Calculated properties

Formula & Symmetry & Case & Theory & Result \\
\hline
rhombohedral GaAlTe$_{3}$ (gallium aluminum telluride) & R3c & - & PET-OMAD-S (machine-learned potential) & lowest optical phonon at the zone centre (negative if imaginary) 45.63 cm⁻¹; mean linear thermal expansion coefficient at 300 K 12.18 10⁻⁶/K; mean Grüneisen parameter at 300 K 1.377; heat capacity at constant pressure at 300 K 121.95 J/(mol K); entropy at 298.15 K 209.50 J/(mol K) \\
monoclinic CuIrBr$_{6}$ (copper iridium bromide) & C2/m & keeping the CuIrCl$_{6}$ lattice & PBEsol+DMFT & electronic heat capacity coefficient γ 15.632 mJ/(mol K²) \\
monoclinic Bi$_{2}$MgSnO$_{6}$ (bismuth magnesium tin oxide) & P2$_{1}$/c & - & r²SCAN, harmonic & ratio of the lowest phonon gap's upper edge to its lower (1 if there is no gap) by r2SCAN 1.05; zero-point energy by r2SCAN 55.0 meV per atom; vibrational entropy at 298 K by r2SCAN 241 J/(mol K) \\
co-substituted Ag$_{3}$Sn (Au on 9/18 Ag sites, Al on 1/6 Sn sites) & - & - & r2SCAN meta-GGA & volume change on forming from the elements -4.37 %; heat of formation -0.0763 eV/atom; energy above competing phases 0.0482 eV/atom \\
hexagonal Sc$_{2}$Pt$_{12}$Ge$_{7}$ (scandium platinum germanide) & P$\bar{6}$ & - & r2SCAN meta-GGA & energy above hull 106 meV/atom; cohesive energy 5.53 eV/atom; states at Fermi level 0.26 per eV per atom; unenhanced Sommerfeld coefficient 12.6 mJ/(mol K²); density 14.16 g/cm³; formation energy with spin-orbit coupling -0.569 eV/atom \\
rhombohedral AuRhTe$_{2}$ (gold rhodium telluride) & R$\bar{3}$m & - & PBEsol+DMFT & electronic heat capacity coefficient γ 1.492 mJ/(mol K²) \\
tetragonal intermetallic Zr$_{3}$In$_{2}$Al & P4/mmm & - & r2SCAN meta-GGA & energy above hull 18 meV/atom; cohesive energy 4.70 eV/atom; states at Fermi level 0.61 per eV per atom; unenhanced Sommerfeld coefficient 8.64 mJ/(mol K²); density 6.98 g/cm³ \\
orthorhombic Sr$_{2}$Mg$_{3}$O$_{5}$ (strontium magnesium oxide) & Pmmn & - & PET-MAD, harmonic, at constant volume, on a structure that the potential relaxed and DFT didn't & harmonic heat capacity at 298 K by a learned potential 198 J/(mol K) \\